Within r2SCAN+rVV10, amorphous Ca40Si38Al22 oxynitride with 33% N (remark: a learned potential made the glass) is found to have a harmonic phonon specific heat at 500 K of 0.911 J/g·K and a harmonic phonon specific heat at 600 K of 0.957 J/g·K.
TiNi4Rh intermetallic in F-43m was studied in r²SCAN, where its Curie point equals 289 K, its mean-field transition temperature TMF equals 363 K, its paramagnetic Curie temperature θp equals 197 K and its magnon energy bandwidth equals 571 meV.
Co2MnSn(111) (Fm-3m) deposited on TiSi(001) (Pnma) was studied in r2SCAN+rVV10, where its work of separation (WoS) equals 4.06 J/m², its shortest interfacial contact distance equals 2.18 angstrom and its contact potential difference equals 0.184 eV.
Bi2MgMnO6 in R3 was studied in r2SCAN+U, where its paramagnetic Curie temperature θp equals -13 K.